La8Ti7WMoSb7O48 (P312)
functional: DFT (r2SCAN)
remark: the magnetic order is undecided
magnetic moment: 3.00 μB/formula unit

BaPdP (P63/mmc)
functional: DFT (r2SCAN)
magnetic moment: 0.00 μB/formula unit

Y4Co4InGa (C2)
functional: DFT (LDA)
remark: another spin order may be lower
magnetic moment: 0.53 μB/formula unit

Ca3BeTiN4 (Pnna)
functional: DFT (PBEsol)
magnetic moment: 0.00 μB/formula unit

EuB2ZrO6 (R-3c)
functional: PBE+U
magnetic moment: 7.0 μB/formula unit

NaSr5Ir4O18 (P1)
functional: DFT (r2SCAN)
magnetic moment: 0.00 μB/formula unit

Mg32Rh31AgSi32 (Cm)
functional: DFT (r2SCAN)
magnetic moment: 0.00 μB/formula unit

Bi2Sb2S3 (R-3m)
functional: optB86b-vdW
magnetic moment: 0.00 μB/formula unit